First-principles data

1. alpha-copper(II) orthovanadate: DFT (r2SCAN) isochoric specific heat capacity (298 K) 0.573 kJ/(kg K)